Simulation summary

Compound; Symmetry; Functional; Result
Zn2CdGa2GeO8; Cm; PET-MAD-S 1.6 (machine-learned potential); unit cell volume (28 atoms) 312.6 Å³
SrIrZnSn; R3m, No. 160; MACE-MPA-0 (machine-learned potential); "unit cell volume (hexagonal axes) 297.9 Å³; number of formula units Z 3; volume per atom 24.83 Å³"
Sn2Si3Ge3; Pm; BEEF-vdW; "conventional cell volume 204.0 Å³; number of formula units Z 1"
Ti2NbO6; Cmmm, No. 65; r²SCAN; unit-cell volume (36 atoms) 393.8 Å³
Y2Sc2AlGaN6; C2; GGA-PBEsol; "unit-cell volume (24 atoms) 278.8 Å³; volume per atom 11.62 Å³"
Zr8FeNiCo2; P422, No. 89; HSE06; unit-cell volume (Z = 1) 220.8 Å³
plumbic oxide; Fm-3m, No. 225; TM; unit cell volume (12 atoms) 153.1 Å³
Bi2SeSI2; Pmc2_1, No. 26; PET-MAD-S 1.6 (machine-learned potential); unit-cell volume (Z = 2) 406.4 Å³